Crystal	Space group	Functional	Result
hexagonal CrAs2	No. 187	WC	lowest q = 0 optical phonon frequency ν_opt (minus sign if imaginary) 167.4 cm⁻¹
monoclinic Mg2NiGa6	No. 12	r2SCAN	free-carrier plasma energy without interband screening 6.50 eV; minimum unscreened ħω_p over polarizations 5.61 eV; lowest plasmon energy 14.25 eV; Q_LSP (−ε′/ε″) at 633 nm 0.56; solar absorptance at zero transmittance 26 %; fraction of daylight transmitted by a 10-nm-thick film 13 %